P-6m2 NbN(10-10) on I4/mmm Ba4Sb2O(001)
functional: r2SCAN+rVV10
remark: this method failed a lab check: work of separation
work of interfacial separation: 0.841 J/m2

monoclinic PdAuO2 in C2/m
functional: DFT-HSE06
theoretical band-gap energy: 0.55 eV

orthorhombic In2Al2As3Bi in Pmm2
functional: DFT-r2SCAN
remark: without LO-TO splitting
ω_max(Γ): 344 cm-1

orthorhombic CaAgTaS4 in Cmcm, at 300 kelvin
functional: r2SCAN+rVV10
median mean free path of heat-carrying phonons: 4.0 nm
thermal-conductivity-weighted median phonon group velocity: 1.5 km s⁻¹
median lifetime of the phonons responsible for heat conduction: 2.5 ps

V5Si3 in I4/mcm
functional: DFT-r2SCAN
mass per unit volume: 5.48 g/cc
energy relative to competing phases: -74 meV/atom
cohesive energy Ec: 5.28 eV per atom
DOS at EF: 0.58 per eV per atom
experimental value: density 5.36 g/cm³ (tetragonal)

MgAg2In in P63/mmc
functional: DFT-r2SCAN
Im ε_inter at ħω = 0.5 eV: 50
Im ε_inter at ħω = 0.75 eV: 17
Im ε_inter at ħω = 1 eV: 12
Im ε_inter at ħω = 1.25 eV: 11
Im ε_inter at ħω = 1.5 eV: 18
Im ε_inter at ħω = 2 eV: 26

monoclinic Ag2CdSnSe3S in Cm, H interstitial (H_i), at the chemical potential limit most favorable to the defect
functional: r2SCAN+rVV10 with HSE06 band edges
E_form (EF at midgap): 1.10 eV

orthorhombic SrCuCmS3 in Cmcm
functional: DFT-r2SCAN
occupation n_3d per Cu atom: 9.7
occupied Cu 3d band center relative to the valence band maximum: -1.78 eV
Cm 6d orbital occupancy per atom: 2.0
Cm 5f orbital occupancy per atom: 7.2
mean energy of filled Cm 5f states referenced to the top of the valence band: -2.56 eV
occupation n_3p per S atom: 4.9

orthorhombic PdSiGe in Pmn21
functional: DFT-PBEsol
average volume per atom: 16.4 Å3/atom

SnO2(110) with a CuPd(110) overlayer
functional: r2SCAN+rVV10
interlayer distance at the interface: 1.65 Å

AgMgInF6 in P42nm, Sn on In's site, in the growth that favours it most
functional: r2SCAN with HSE06 band edges
remark: further charges may be stable
charge-state -1 formation energy (EF at the VB maximum): 4.46 eV

tetragonal Sr2CaPd4Sb3 (001) surface in P-4m2, CaSb-terminated, with Pd beneath and, on the other side, Pd-terminated, with Sr beneath
functional: DFT-r2SCAN
mean specific surface energy: 0.74 J/m2
isotropic part of the mean tensile surface stress: 1.5 N/m

orthorhombic La3Ni2Pd2Ge4 in Immm
functional: DFT-r2SCAN
Im ε_inter at ħω = 0.5 eV: 53
Im ε_inter at ħω = 0.75 eV: 38
Im ε_inter at ħω = 1 eV: 32
Im ε_inter at ħω = 1.25 eV: 21
Im ε_inter at ħω = 1.5 eV: 12
Im ε_inter at ħω = 2 eV: 9.4

monoclinic TaV3Se10 in Pm
functional: HSE06+D3
theoretical band-gap energy: 1.04 eV

tetragonal CuAg2Au9 in P4/mmm
functional: DFT-r2SCAN
abs. cross section per particle volume (small sphere in water, 400–700 nm): 33 μm²/μm³
abs. cross section per particle volume (small sphere in water, 700–1350 nm): 0.77 μm²/μm³

Ba2PBr in R-3m, on the lattice of Ba2PCl
functional: DFT-PBEsol
lowest q = 0 optical phonon frequency ν_opt (minus sign if imaginary): 82.40 cm-1

orthorhombic MoPd6Pt in Amm2
functional: DFT-r2SCAN
molybdenum site moment: 0.26 μ_B

monoclinic BiAs3S6 (10-1) surface in P21/m, As-terminated, with S beneath
functional: r2SCAN+rVV10
lowest empty surface level below the bottom of the conduction band: 0.18 eV
directionally averaged tensile surface stress: 0.4 N/m

BaSrOCl2 in C2/m
functional: DFT-r2SCAN
enthalpy of formation: -2.92 eV per atom

tetragonal ordered AlP0.25As0.5Sb0.25 (100) surface in I-42m, 14.4 Å slab
functional: DFT-PBEsol
surface energy per unit area: 1.09 J/m2

monoclinic MnPS4 in C2/m, at 300 kelvin
functional: r2SCAN+rVV10
cutoff frequency for 50% of the phonon heat transport in 100 nm grains: 115 cm-1
cutoff frequency for 90% of the phonon heat transport in 100 nm grains: 243 cm-1

orthorhombic Rh5Pt in Cmmm
functional: DFT-r2SCAN
dNN(Rh–Rh): 2.66 Å
Rh–Pt nearest-neighbor distance: 2.70 Å

trigonal Ta2TiSi3C6 in P3m1
functional: PBEsol+DMFT
largest lasting magnetic moment of any d shell in the paramagnetic regime: 0.102 μ_B
largest unscreened (instantaneous) d-shell local moment: 1.464 μ_B
quasiparticle mass enhancement: 1.023

tetragonal HfPt2Cu in P4/mmm
functional: DFT-r2SCAN
mean net atomic charge of Hf from Bader analysis: 1.93 e
mean net atomic charge of Pt from Bader analysis: -1.06 e
mean net atomic charge of Cu from Bader analysis: 0.19 e

monoclinic AlB2AsPSb in Cm
functional: HISS
bulk modulus: 112 GPa

orthorhombic Y2PtZn5 in Cmcm
functional: DFT-r2SCAN
Im ε_inter at ħω = 0.5 eV: 101
Im ε_inter at ħω = 0.75 eV: 75
Im ε_inter at ħω = 1 eV: 63
Im ε_inter at ħω = 1.25 eV: 45
Im ε_inter at ħω = 1.5 eV: 30
Im ε_inter at ħω = 2 eV: 13

trigonal ordered Cd0.875Hg0.125S in P3m1
functional: DD-PBE0
theoretical band-gap energy: 1.81 eV

Rb2Zn3F8 in C2/m
functional: DFT-r2SCAN
occupation n_4p per Rb atom: 6.0
occupied Rb 4p band center relative to the valence band maximum: -7.75 eV
occupation n_3d per Zn atom: 10
occupied Zn 3d band center relative to the valence band maximum: -2.95 eV
occupation n_2p per F atom: 5.8
occupied F 2p band center relative to the valence band maximum: -2.39 eV

trigonal RbAg3Cd(CN)6 in P312
functional: DFT-HSE06
electronic part of the relative permittivity (εel): 2.65
index of refraction (n): 1.63
optical birefringence: 0.068
below-gap reflectance: 0.057
electronic polarizability: 30.3 Å³ per formula unit

triclinic K2IF5 in P-1
functional: DFT-r2SCAN
valence-band hole effective mass at an angle of 17° to a: 3.9 m0
m*h (2° off [111]): 5.0 m0

amorphous Ge59Ta31Zr5Te5 oxide
functional: r2SCAN+rVV10
remark: a learned potential made the glass
k_min(300 K) in the Cahill-Pohl model: 0.73 W/mK
glass-limit thermal conductivity from Cahill's formula for T ≫ ΘD: 0.78 W/mK
longitudinal sound speed cL: 3.85 km s⁻¹
vT: 2.21 km s⁻¹

CsNpSiS4 in P-1
functional: r2SCAN+rVV10 shifted to the HSE06 gap
long-wavelength limit of the optical refractive index n∞: 2.14
electronic part of the relative permittivity (εel): 4.56
index of refraction n for 589 nm light: 2.21
birefringence in the long-wavelength limit: 0.093
birefringence (λ = 589 nm): 0.120
Abbe number: 18